crystal, space group, method, cell volume [Å³], number of formula units Z
LuLiRb2F6, Fm-3m, DFT (LDA), 564.7, 4